{"compound": "IGZO", "space_group": "P2/m", "system": "vacancy–Al defect pair (V(Ga)–Al(Ga)), an ordered alloy", "method": "HSE06", "remark": "Al_Ga–v_Ga can rearrange into a lower defect; shallow levels aren't counted", "lowest stable q [e]": -3}